First-principles data

Crystal	Symmetry	Case	Method	Result
MnP-type MoAs	Pnma	-	r2SCAN meta-GGA	r2SCAN resistivity of a square wire of width 8 nm at 300 K, including any spin-orbit correction 63.0 μΩ cm; Drude relaxation time at 300 K 9.3 fs; phonon-limited resistivity at 77 K from the Ziman formula (r2SCAN, including any spin-orbit correction) 8.43 μΩ cm; ħω_p (r²SCAN) 3.06 eV; temperature coefficient of the phonon-limited resistivity at 300 K (r2SCAN, with any spin-orbit correction) 0.365 % per K; resistivity anisotropy ρ_max/ρ_min (r2SCAN, with any spin-orbit correction) 1.88
Sc₅Ge₃	P6₃/mcm, hexagonal	-	r2SCAN meta-GGA	r2SCAN resistivity of a square wire of width 8 nm at 300 K, including any spin-orbit correction 111.2 μΩ cm; electron transport relaxation time τ_tr at 300 K (Drude model, r2SCAN, incl. any SOC correction) 19.4 fs; phonon-limited resistivity at 77 K from the Ziman formula (r2SCAN, including any spin-orbit correction) 11.21 μΩ cm; plasma energy ħω_p calculated with r2SCAN, including any SOC shift 1.71 eV; temperature coefficient of the phonon-limited resistivity at 300 K (r2SCAN, with any spin-orbit correction) 0.376 % per K; ratio of the resistivity along the least conductive direction to that along the most conductive 1.03
WC-type vanadium mononitride	-	spin-orbit: if heavy	r2SCAN meta-GGA	r2SCAN resistivity of a square wire of width 8 nm at 300 K, including any spin-orbit correction 86.0 μΩ cm
Pr₃PS₂	Immm, orthorhombic	-	r2SCAN meta-GGA	r2SCAN resistivity of a square wire of width 8 nm at 300 K, including any spin-orbit correction 30.2 μΩ cm; electron transport relaxation time τ_tr at 300 K (Drude model, r2SCAN, incl. any SOC correction) 9.5 fs; phonon-limited electrical resistivity at 77 K from the Ziman formula 3.12 μΩ cm; plasma energy ħω_p calculated with r2SCAN, including any SOC shift 5.14 eV; temperature coefficient of the phonon-limited resistivity at 300 K (r2SCAN, with any spin-orbit correction) 0.364 % per K; resistivity anisotropy ρ_max/ρ_min (r2SCAN, with any spin-orbit correction) 1.37